DFT results

formula; space group; system; functional; remark; result
MoRh4Zn3; P4/mmm; -; DFT (r2SCAN); -; mean interband ε″ (800–2500 nm) 35
Ba₂HfSe₄; P2₁/m; shear strain of +3.38% between the [100] and [010] directions; DFT (r2SCAN); -; me* 0.66 m₀
AgCrSe₂; P3̄m1; -; DFT (r2SCAN); -; "density of states effective mass for electrons 0.68 m₀; effective density of states at the conduction band edge at 300 K 1.4e+19 per cm³; E(next same-spin CB) − E(lowest CB) 1.20 eV; separation between the spin-up and spin-down conduction band minima 1.04 eV; hole effective mass 0.72 m₀; density-of-states mass md* for holes 1.4 m₀"
VRh3; P63/mmc; neutral Rh-on-V antisite, 24-atom cell; MVS; -; D(E) averaged from about 0.4 eV below to about 0.4 eV above EF 0.905 states/eV per atom
AsNS₂F₆; C2/m; at 1 GPa; r2SCAN+D3(BJ); -; lowest ω_opt(Γ) (< 0 if imaginary) 65.43 cm-1
CaGdTiTaO₇; Imma; -; DFT (r2SCAN); -; E_f -3.48 eV per atom
Fm3̄m SrO(100) covered by Fm3̄m TaN(100); -; -; r2SCAN+rVV10; this method failed a lab check: work of separation; work of separation per unit area 1.53 J/m^2
LuWN₃; P2₁/m; -; DFT (PBEsol); -; B0 86 GPa
Ga₅AsSb₄; I4̄; -; DFT (PBEsol); -; E_f -0.15 eV per atom
Cu₃ZnGa₂; P4/mmm; -; N12; -; D(E) averaged from about 0.2 eV below to about 0.2 eV above EF 0.225 states/eV per atom
BiZn₂SbO₆; R3; -; DFT (r2SCAN); signs depend on the cell's orientation; "ionic Pockels tensor component r33^ion -22.3 pm/V; ionic Pockels tensor component r51^ion -1.34 pm/V; ionic Pockels tensor component r11^ion -0.35 pm/V; ionic Pockels tensor component r22^ion -0.24 pm/V; ionic Pockels tensor component r41^ion -0.09 pm/V; ionic Pockels tensor component r13^ion 0.25 pm/V"
Zn₂SiSe₄; I4̄2m; n-type conduction; HSE06 + SOC; -; "peak thermoelectric power factor per relaxation time at 300 K 3.0 ×10¹⁰ W/(m K² s); peak thermoelectric power factor per relaxation time at 600 K 15 ×10¹⁰ W/(m K² s); peak thermoelectric power factor per relaxation time at 900 K 36 ×10¹⁰ W/(m K² s)"